Calculations on AlRbSi in P-6m2 with DFT-PBEsol yield a conventional cell volume of 88.84 Å³ and a number of atoms in the cell of 3.
Calculations on La4AgAu3 in Pmm2 with DFT-r2SCAN yield a volume of the conventional unit cell (8 atoms) of 223.7 Å³.
With BEEF-vdW, we obtain for EuCaNH in R-3m a unit-cell volume (hexagonal axes, Z = 6) of 411.8 Å³.
Calculations on Hf6U3P10 in P1 with DFT-r2SCAN yield a unit cell volume (19 atoms) of 383.6 Å³ and a volume per atom of 20.19 Å³.
Calculations on YRu3Si2 in Imma with DFT-r2SCAN yield a cell volume of 380.2 Å³, a number of formula units Z of 4 and a volume per atom of 15.84 Å³.
With DFT-r2SCAN, we obtain for NiPt2O6 in P-31m a unit cell volume (Z = 1) of 94.86 Å³.
With DFT-r2SCAN, we obtain for CeRhAs in Pnma a unit cell volume (Z = 4) of 243.1 Å³ and a volume per atom of 20.26 Å³.
With DFT-r2SCAN, we obtain for BiPt4Pd4 in I4/mmm a cell volume V of 287.8 Å³ and a number of atoms in the cell of 18.
Calculations on Ag2YbEuSb2 in P3m1 with DFT-r2SCAN yield a unit-cell volume of 153.5 Å³ and a number of formula units Z of 1.
With PET-OMat-S (machine-learned potential), we obtain for Pb2Ga4Ca3 in C2/m a unit-cell volume of 464.5 Å³ and a number of formula units Z of 2.
With PET-OMAD-S (machine-learned potential), we obtain for SnInAg10 in C2/m a volume of the conventional unit cell of 419.8 Å³ and a number of atoms in the cell of 24.
With DFT-PBE, we obtain for Ag2As2S3Se3 in Cm a volume of the unit cell of 484.1 Å³, a number of atoms in the cell of 20 and a volume per atom of 24.21 Å³.